We ran r²SCAN+U+rVV10 on Co-struvite (NH₄CoPO₄·6H₂O) (remark: the magnetic order is undecided) and found that its magnetic moment is 3.00 μB/formula unit.
We ran r²SCAN+rVV10 on Na6SeI (Amm2) and found that its net moment is 0.00 μB/formula unit.
We ran r²SCAN+rVV10 on cubic perovskite CsCaCl3 (Pm-3m) and found that its total spin moment is 0.00 μB/formula unit.
We ran r2SCAN on Ce₄Ga₂O₄S₅ (P1) and found that its total spin moment is 2.00 μB per formula unit.
We ran r²SCAN+rVV10 on In₂SeTe (R3m) and found that its total spin moment is 0.00 μB per formula unit.
When CoFeNiPd (Pmmm) is calculated with PBEsol (remark: another spin order may be lower), the total magnetic moment is 5.64 μB per formula unit.
We ran r2SCAN on Rh2VSi (I4/mmm) and found that its magnetic moment is 0.00 μB per formula unit.
When AuBi₃Fe (P2₁/m) is calculated with PBEsol+SOC (remark: another spin order may be lower), the magnetic moment is 2.02 μB/formula unit.
We ran r2SCAN on CoCuPd (Imm2) (remark: another spin order may be lower) and found that its net magnetic moment per formula unit is 2.27 μB.
When BaIrO₆Si (P312) is calculated with vdW-DF-C09 (remark: another spin order may be lower), the net magnetic moment is 1.22 μB/formula unit.
When Cu₂Ir₂Ni (R3̄m) is calculated with optPBE-vdW, the magnetic moment is 0.09 μB per formula unit.
We ran vdW-DF-cx on Ti2Ir5Mn (Amm2) (remark: another spin order may be lower) and found that its total magnetic moment per formula unit is 2.96 μB.